Calculated properties

Task: estimate the rVV10 result for ZrNbV4 in F-43m (+1% uniaxial strain along [111]).
Answer: density of states N(E) averaged over approximately EF ± 0.2 eV 1.797 states/eV per atom

Q: What does HISS give for the (11-20) surface of TaVCrC2 (tantalum vanadium chromium carbide) in No. 160 (4.5 Å slab)?
A: The density of states N(E) averaged over approximately EF ± 0.2 eV is 0.297 states/eV per atom.

Q: What does DFT (PBEsol) give for Mg2Sc6O in Fm-3m?
A: The density of states N(E) averaged over approximately EF ± 0.2 eV is 1.074 states/eV per atom, the Voigt–Reuss–Hill shear modulus is 43.06 GPa, the Young's modulus E in the Hill approximation is 106.1 GPa, the second-order elastic constant C11 is 102.7 GPa, the second-order elastic constant C12 is 47.74 GPa and the second-order elastic constant C44 is 58.17 GPa.

Q: What does DFT-LDA give for LaRuSi (lanthanum ruthenium silicide) in No. 129?
A: The density of states N(E) averaged over approximately EF ± 0.2 eV is 0.729 states/eV per atom.

Task: estimate the MS-PBEl result for PdPt4 intermetallic in No. 12 ([010] axis strained uniaxially by +1%).
Answer: density of states N(E) averaged over approximately EF ± 0.2 eV 1.814 states/eV per atom

Task: estimate the r2SCAN+D3(BJ) result for MoRh intermetallic in No. 65.
Answer: density of states N(E) averaged over approximately EF ± 0.2 eV 0.863 states/eV per atom and mean Fermi velocity ⟨vF⟩ 3.714 10⁵ m/s

Task: estimate the DFT-LDA result for Sc2ZrPd3 intermetallic in No. 123.
Answer: density of states N(E) averaged over approximately EF ± 0.2 eV 0.806 states/eV per atom

Task: estimate the DFT (PBEsol) result for RhPtZnCd intermetallic in No. 47.
Answer: density of states N(E) averaged over approximately EF ± 0.2 eV 0.278 states/eV per atom, Voigt–Reuss–Hill shear modulus 54.59 GPa, Young's modulus E in the Hill approximation 148.8 GPa, polarization-averaged intraband plasma energy 5.321 eV, direction-averaged resistivity scaling figure of merit (ρ0λ) 14.63 10⁻¹⁶ Ω m² and Poisson's ratio (Hill) 0.362